{"compound": "SrSnF6", "space_group": "P312", "method": "r²SCAN", "ΔE_hull [meV per atom]": 20, "cohesive energy per atom [eV atom⁻¹]": 4.61, "density [g/cm³]": 3.89, "formation enthalpy with spin-orbit coupling [eV atom⁻¹]": -3.312}
{"compound": "C6H4ClIO2S", "space_group": "P21/c", "method": "r2SCAN+rVV10", "ΔE_hull [meV per atom]": 312, "cohesive energy per atom [eV atom⁻¹]": 4.66, "density [g/cm³]": 2.44, "formation enthalpy with spin-orbit coupling [eV atom⁻¹]": -0.188}